Calculated properties

AlScSF4 (space group P4/mmm, #123) by r2SCAN => net magnetic moment μ 0.00 μB per atom
Al2Ga2Ag (space group R-3m, #166) by r2SCAN => Al 3p PDOS per atom integrated over occupied states 2.1, EF-referenced center of mass of the occupied Al 3p partial DOS -4.44 eV
InAlN2 (space group P3m1), -0.75% uniaxial strain along [0001] by PBEsol => calculated minimum direct energy gap 0.681 eV [observed: Al0.5In0.5N (alloy, wurtzite, P63mc): optical gap 2.56 eV (film, sputtered on sapphire, degenerate n-type 10^20-10^21 cm-3, Burstein-Moss shifted)]
ZnSe3O9 (space group Cc) by r2SCAN => mean atomic volume 15.3 Å³ per atom
Ta2TiB2 (space group P4/mbm, #127) by PBEsol+DMFT at 600 K with a fixed double counting, paramagnetic => PM-state E_gap (DMFT) 0.0 eV, mass renormalisation factor within DMFT 1.10, coefficient of the T-linear electronic heat capacity per formula unit in DMFT 8.0 mJ/(mol K²), maximum instantaneous local moment along a single axis (DMFT) 1.58 μB, largest long-lived local moment along one axis in paramagnetic DMFT 0.20 μB
RhBa6I3Br2 (space group C2/m, #12) by r²SCAN+rVV10 => Bader partial charge averaged over Ba sites 1.18 e, Bader partial charge averaged over Rh sites -2.46 e, Bader partial charge averaged over I sites -0.92 e, Bader partial charge averaged over Br sites -0.93 e
MgCrO4 (space group Cmcm) by r2SCAN => ⟨ħω_LO⟩ 69 meV
Sc2SiSe (space group R-3m), +1.5% uniaxial strain along [11-20] by SevenNet-0 (machine-learned potential) => strain energy Es 0.617 meV/atom, uniaxial stress (+ tensile, − compressive) 0.642 GPa
Fm-3m DyH2(111) on P63mc PbI2(0001) [4H polytype] by r²SCAN+rVV10 => minimum atom–atom distance between film and substrate 2.89 angstrom, interface dipole Δ -0.514 eV
BiVO4(010) (C2/c)/Ge2Sb2Te5(0001) (P-3m1) interface by r²SCAN+rVV10 => W_sep 0.33 J/m^2, minimum atom–atom distance between film and substrate 3.11 angstrom, interface dipole Δ 0.48 eV
NaKTeBr4Cl2 (space group C2, #5) by DD-r²SCANH => calculated band gap 4.46 eV
(001)-oriented C9H11Cd2NO13 surface (space group P-1, #2), top layer half a layer of H, then H2O, from the bulk band edges by r²SCAN+rVV10 => E_vac − E_VBM 6.29 eV
blödite-type Na2Cd(SO4)2·4H2O by r2SCAN => εs 6.5
GeSbSe (space group Pnna, #52) by HSE06+D3 => calculated band gap 1.46 eV
MgAg4Ga3 (space group C2/m) by r2SCAN => dNN(Ag–Ga) 2.75 angstrom, dNN(Mg–Ag) 2.83 angstrom
kagome-staircase manganese(II) orthovanadate by r²SCAN+U => E_hull 0.0 meV/atom, theoretical density 4.24 g/cc
Mg3CuAu12 (space group P4/mmm) by r2SCAN => Bader partial charge averaged over Mg sites 1.65 e, Bader partial charge averaged over Cu sites 0.40 e, Bader partial charge averaged over Au sites -0.45 e
Sn7Ru3 (space group Im-3m, #229), 119Sn Mössbauer resonance by r2SCAN => site-averaged isomer shift δIS (CaSnO3 or SnO2 reference) 1.99 mm/s
B2NP (space group I-42d, #122) by M08-SO => calculated band gap 5.83 eV
SnCdGeO4 (space group Pmc21, #26) by PBEsol+U => hole eff. mass (directional harmonic avg.) 0.804 mₑ
Al(111) (Fm-3m)/Cs2O(0001) (R-3m) contact by r²SCAN+rVV10 with HSE06 band edges (remark: this method failed a lab check: a barrier's change between two metals on one substrate) => Schottky barrier Φn 1.65 eV, Schottky barrier Φp 0.62 eV
Sr6TeSe2S3 (space group C2/m, #12) by r²SCAN+rVV10 => S 3p PDOS per atom integrated over occupied states 5.5, centre of gravity of the occupied S 3p states with respect to the top of the valence band -1.77 eV
Sr2GeO4 (strontium orthogermanate) (space group Fddd, #70), aluminum incorporated on the germanium sublattice by r²SCAN with HSE06 band edges => ZPL (e⁻ capture at q = 0) 3.26 eV, relaxation energy E_rel (electron capture, initial charge 0) 1.25 eV, average phonon energy for electron capture in charge state 0 52 meV, lower bound on the HR factor for electron capture at charge 0 23.8, classical CC-diagram barrier to nonradiative electron trapping by a defect of charge 0 0.81 eV, luminescence band maximum for radiative capture of an electron by the defect with charge 0 2.01 eV
Y2CaO4 (space group Cmcm, #63), lithium incorporated on the calcium sublattice by r²SCAN with HSE06 band edges => (0/1-) acceptor level above the valence band 0.86 eV, (0/1-) acceptor level below the conduction band 3.86 eV
Pca21 ZrO2(100) on I4/mmm WSi2(001) by r²SCAN+rVV10 (remark: carriers leaked into the film; an idealized interface; this method failed its lab check) => inverse interface capacitance 1/Ci (ions frozen) -1.8 m²/F, EOT increase with ions held fixed -0.6 angstrom
(110)-oriented Ni6FeSi surface (space group Fm-3m, #225) by r2SCAN => surface formation energy 2.48 J/m^2
AuTl2Br4 (space group P4/mmm, #123) by r²SCAN+rVV10 => effective mass of holes in the a–b plane 1.5 mₑ
NaCl(110) (Fm-3m) grown on LiO(0001) (P63/mmc), coincidence cell 2 by r²SCAN+rVV10 with HSE06 band edges => Ev(NaCl) - Ev(LiO) -1.80 eV, Ec(NaCl) - Ec(LiO) 0.523 eV
YZrCu2In2 (space group P-6m2) by PBEsol => elastic constant C33 108.8 GPa, elastic constant C44 55.56 GPa, polycrystalline Poisson's ratio ν (Hill average) 0.293, longitudinal acoustic velocity (polycrystalline average) 4.499 km/s, transverse sound velocity vt of the polycrystalline aggregate 2.434 km/s, θD from elastic constants 299.0 K
Ba3CaH2S3 (space group P4/mmm) by r2SCAN => theoretical density 3.83 g/cc, signed distance to the hull of all other phases (positive above) 34 meV/atom, E_coh per atom 4.22 eV per atom
CrNa5Br8 (space group Cmmm, #65) by HSE06 => calculated Eg (direct) 3.39 eV
Zn9Ni3Hf (space group C2/m, #12) by r2SCAN => Bader partial charge averaged over Hf sites 1.60 e, Bader partial charge averaged over Ni sites -0.45 e, Bader partial charge averaged over Zn sites -0.03 e